Calculated properties

Crystal & Space group & Functional & Electron density of states mass [m_e] & Effective density of conduction states at 300 K [per cm³] & Distance to the next conduction band of its spin [eV] & Hole mass [m_e] & Hole density of states mass [m_e] & Effective density of valence states at 300 K [per cm³] \\
\hline
CsFeHfS$_{3}$ & P$\bar{1}$, triclinic & r²SCAN & 3.3 & 1.5e+20 & 0.14 & 10 & 7.1 & 4.8e+20 \\